Calculated properties

[GGA-PBEsol] CsNa2Au3 (space group P4/mmm): cell volume (6 atoms) = 151.9 Å³, volume per atom = 25.31 Å³
[GGA-PBEsol] NbZnCd2In3 (space group C2/m): cell volume = 298.4 Å³, number of atoms in the cell = 14, volume per atom = 21.32 Å³
[MS1] ZrTa2Ti3 (space group P4/mmm): cell volume = 110.2 Å³, number of formula units Z = 1
[MS2] Mg2LuAg (space group F-43m): cell volume (Z = 4) = 335.2 Å³
[PET-OMat-S (machine-learned potential)] AlGaSb2 (space group P-4m2): cell volume = 120.6 Å³, number of formula units Z = 1
[BEEF-vdW] Ta2As (space group P-62m): cell volume (9 atoms) = 153.1 Å³, volume per atom = 17.01 Å³
[rVV10] Tl2Pb2S3 (space group C2/m): cell volume (14 atoms) = 409.9 Å³, volume per atom = 29.28 Å³
[GGA-PBEsol] ordered Ba0.25Sr0.75Mg (space group Im-3m): cell volume (16 atoms) = 578.9 Å³
[r²SCAN] scheelite-type lithium scandium tetrafluoride: cell volume (Z = 4) = 248.4 Å³, volume per atom = 10.35 Å³
[r²SCAN] Sc5HfPd6 (space group Immm): cell volume = 431.8 Å³, number of formula units Z = 2, volume per atom = 17.99 Å³
[RPBE] BaGd2ZnO5 (space group Pnma): cell volume = 543.2 Å³, number of formula units Z = 4, volume per atom = 15.09 Å³
[SevenNet-0 (machine-learned potential)] vanadium-gallium (space group Cmmm): cell volume = 111.3 Å³, number of atoms in the cell = 8